Calculations on Ga3MoO6 [R-3] with r2SCAN+U yield a magnetization M of 0.00 μB per atom.